DFT results

Task: estimate the r²SCAN result for orthorhombic NiZnGa in Pmmm, #47.
Answer: position of the reflectivity dip 510 nm and R at the reflectance dip 34 %

Q: What does r²SCAN give for Ag2Cr3NbS8 in P1?
A: The V/N is 21 Å³ per atom.